[hybrid DFT (HSE06)] rhombohedral RaVF6 (space group R-3m, no. 166): calculated band gap Eg = 3.24 eV
[DFT (r2SCAN)] monoclinic Na4FeU3N8 (space group C2/m, no. 12): avg. spin mag. moment per Fe (own + induced) = 4 Bohr magnetons
[DFT (r2SCAN)] Hf3Co2Si3 (space group Cmcm): shear modulus μ = 112 GPa, modulus of elasticity = 279 GPa
[r2SCAN+rVV10] triclinic C13H22N2O (space group P-1, no. 2): bulk modulus B = 12 GPa